When Cs2Al2TeSe3 (C2/c) is calculated with HSEsol, the net magnetic moment is 0.00 μB per formula unit.